First-principles data

When monoclinic C12H18ClNO2 (P21) is calculated with r2SCAN+rVV10, the hole mass along the b-axis is 1.1 m_0.